Simulation summary

Within HSE06 hybrid DFT, the Zr_Ga–F_O pair in beta-Ga₂O₃ is found to have a pairing energy for F_O• + Zr_Ga• ⇌ (F_O-Zr_Ga)•• (isolated defects minus complex) of -0.60 eV. Ni5GeSe2 (I4/mmm) was studied in r²SCAN+rVV10, where its layer strain upon isolation from the bulk equals 0.0 %, its d_interlayer (bulk) equals 8.96 Å and its min. interlayer contact length equals 3.60 Å. Within SG4, Nb₄Ir₃Pt (P2/m) (at 2.5 GPa) is found to have a DOS within ~0.2 eV of EF of 0.786 states/eV per atom. Ag₂O₃ (Fdd2) (temperature: 300, grain: 20, mass of: O, mass: 108.0) was studied in Boltzmann equation in r²SCAN, with O's mass set to 108, where its off-diagonal share of the phonon thermal conductivity at 300 K from r2SCAN Boltzmann transport with one atomic species assigned a different mass equals 2.52 %, its four-phonon scattering fraction for heat-carrying modes at 300 K from the Boltzmann transport equation with r2SCAN and an altered atomic mass for one element equals 5.1 %, its phonon MFP at 50% κL accumulation at 300 K from the r2SCAN BTE with the atomic mass of one element modified equals 73.5 nm, its BTE-calculated LTC along the a axis at 300 K using r2SCAN with one element assigned a different mass equals 9.83 W/m-K, its phonon thermal conductivity along the b axis at T = 300 K from r²SCAN Boltzmann transport calculations with the mass of one atomic species modified equals 9.28 W/m-K and its phonon thermal conductivity in the c direction at 300 K from the BTE with r2SCAN force constants and one element assigned a different mass equals 5.13 W/m-K. A thin film exposing the (001) face of ScPdGa (about 8 Å thick) was studied in optPBE-vdW, where its DOS within ~0.2 eV of EF equals 0.792 states/eV per atom. Ag3Cu3P2S8 (P1) was studied in r2SCAN meta-GGA, where its magnetization M equals 0.00 μ_B/atom. Ba₂Pt₂Ga (C2/c) was studied in r2SCAN meta-GGA, where its spectral width of the hyperbolic regime equals 0.00 eV and its average interband ε₂ between 800 and 2500 nm equals 36. Within PET-OMat-S (machine-learned potential), Rb₃TaSeTe₃ (R3m) is found to have a bulk modulus B of 11 GPa. Within DFT-LDA, SrH2S2 (P-3m1) is found to have a G_VRH of 7.26 GPa, an E_Hill of 19.53 GPa, a second-order elastic constant C11 of 38.41 GPa, a second-order elastic constant C12 of 24.93 GPa and a second-order elastic constant C13 of 12.03 GPa. SrRuO₃ (C2/m) (at 600 K) was studied in r2SCAN meta-GGA, where its median group speed of heat-carrying modes in the direction of poorest heat conduction equals 2.4 km s⁻¹ and its median τ of heat-carrying phonons along the direction of lowest κ equals 9.0 ps. Within r2SCAN meta-GGA, inverse spinel MgIn₂O₄ (Imma) (at 600 K) is found to have a frequency at which the normalised accumulated lattice thermal conductivity reaches 50% of 58 1/cm and a frequency at which the normalised accumulated lattice thermal conductivity reaches 90% of 165 1/cm. Within r²SCAN with HSE06 band edges, Rh_Zn in ZnInGaO₄ (R3m) (remark: further charges may be stable) is found to have an unpaired-electron count n_unp at a net charge of +3 of 0.00, an unpaired-electron count n_unp at a net charge of +2 of 1, an unpaired-electron count n_unp at a net charge of +1 of 2 and an unpaired-electron count n_unp at a net charge of 0 of 1.